Simulation summary

Calculations on Na2PbSnCl6 [R3, no. 146] with r2SCAN+rVV10+SOC yield a unit cell volume (hexagonal axes, Z = 3) of 830.5 Å³.
Calculations on BaCaRh2O8 [C2] with CHGNet 0.3.0 (machine-learned potential) yield a unit cell volume of 383.8 Å³, a number of formula units Z of 2 and a volume per atom of 15.99 Å³.
Calculations on CaAgBiF6 [P42nm, no. 102] with r2SCAN meta-GGA yield a unit cell volume of 311.0 Å³, a number of formula units Z of 2 and a volume per atom of 17.28 Å³.
With DFT-LDA, we obtain for MgRh2Al [P4/mmm, no. 123] a unit cell volume of 54.13 Å³ and a number of formula units Z of 1.
With HSE06 hybrid DFT, we obtain for Li2WO4 [I-42d] a unit cell volume (28 atoms) of 355.9 Å³.
Calculations on Mg2Cd2SeTe3 [Fmm2, no. 42] with r2SCAN meta-GGA yield a unit cell volume of 1044 Å³ and a number of formula units Z of 4.
With DFT-LDA, we obtain for Ga3AlP2Bi2 [R3m, no. 160] a unit cell volume (hexagonal axes) of 598.2 Å³ and a number of atoms in the cell of 24.
With DFT-LDA, we obtain for TaV2C2 [Immm] a unit cell volume (10 atoms) of 110.2 Å³ and a volume per atom of 11.02 Å³.
Calculations on HfZrTi2O8 [Cm, no. 8] with PET-MAD-S 1.6 (machine-learned potential) yield a unit cell volume of 319.3 Å³, a number of formula units Z of 2 and a volume per atom of 13.30 Å³.
Calculations on Ti2MoRh [Fm-3m, no. 225] with DFT (PBEsol) yield a unit cell volume of 235.2 Å³ and a number of atoms in the cell of 16.
With r2SCAN meta-GGA, we obtain for MgAg6Sn [Pmm2, no. 25] a unit cell volume (8 atoms) of 145.0 Å³.
With r2SCAN+rVV10, we obtain for C4H18Cl3GdN6O8 [C2/c, no. 15] a unit cell volume of 1650 Å³, a number of formula units Z of 4 and a volume per atom of 10.31 Å³.
With PET-MAD-S 1.6 (machine-learned potential), we obtain for Sr2AuAs [R-3m, no. 166] a unit cell volume (hexagonal axes, Z = 3) of 391.2 Å³.
Calculations on SrAg2S2 [P-3m1] with HSE06 hybrid DFT yield a unit cell volume of 112.2 Å³ and a number of formula units Z of 1.
Calculations on HfSi2C3 [P3m1, no. 156] with HSE06 hybrid DFT yield a unit cell volume of 72.69 Å³ and a number of atoms in the cell of 6.
Calculations on antifluorite lithia with DFT (PBEsol) yield a unit cell volume of 96.42 Å³ and a number of formula units Z of 4.
With r2SCAN meta-GGA, we obtain for InAl2N3 [P63mc] a unit cell volume (Z = 2) of 144.6 Å³ and a volume per atom of 12.05 Å³.
Calculations on Nb5TiCN5 [P3m1, no. 156] with DFT (PBEsol) yield a unit cell volume of 126.8 Å³ and a number of atoms in the cell of 12.
Calculations on LaPtSn3 [I4mm, no. 107] with r2SCAN meta-GGA yield a unit cell volume (Z = 2) of 258.2 Å³ and a volume per atom of 25.82 Å³.
With DFT (PBEsol), we obtain for Bi5Si3 [Pm-3m, no. 221] a unit cell volume (Z = 1) of 216.8 Å³.
With r2SCAN meta-GGA, we obtain for Rb3LiTi7O16 [P1, no. 1] a unit cell volume of 365.3 Å³ and a number of formula units Z of 1.
Calculations on Al2Si2O7 [C2/m, no. 12] with SevenNet-0 (machine-learned potential) yield a unit cell volume (Z = 2) of 221.6 Å³.
With DFT (PBEsol), we obtain for cobalt monoaluminide [C2/m, no. 12] a unit cell volume of 93.10 Å³ and a number of atoms in the cell of 8.
With revPBE, we obtain for IrCu3N [Pm-3m] a unit cell volume (Z = 1) of 59.60 Å³.